First-principles data

We ran r²SCAN on CoNiP [#129] (+3% isotropic strain within the (100) plane) and found that its lattice parameter c is 5.843 Å, its density is 7.519 g cm⁻³, its avg. NN distance r_NN is 2.169 Å, its shortest Ni nearest-neighbour distance is 2.246 Å, its longest Ni bond length in the first coordination shell is 2.372 Å and its strain component in the direction normal to (100) is -3.211 %.